Ga6InAlN8 (#111) by PBEsol -> volume of the unit cell 187.3 Å³, number of formula units Z 1
cubic perovskite CsMgCl3 (#221) by PBEsol -> unit cell volume (Z = 1) 127.2 Å³
InYAl2N4 (#156) by PBEsol -> unit cell volume (Z = 1) 107.5 Å³, volume per atom 13.44 Å³
Ge2GaSbTe5 (#8) by r²SCAN -> volume of the unit cell (Z = 2) 566.7 Å³